r2SCAN+U+rVV10 run on HfVBr6 (space group P-31m, trigonal) finished: rms atomic displacement of hafnium per Cartesian direction at 298 K = 0.132 Å, rms atomic displacement of vanadium per Cartesian direction at 298 K = 0.135 Å, rms atomic displacement of bromine per Cartesian direction at 298 K = 0.156 Å